Calculated properties

In7Ga24SbP32 in P-43m by r2SCANh -> unit cell volume (64 atoms) 1382 Å³, volume per atom 21.60 Å³